Simulation summary

crystal; space group; method; conventional cell volume (Z = 1) [Å³]
AlIn4CuS8; P-42m; r2SCAN+D3(BJ)-ATM; 332.6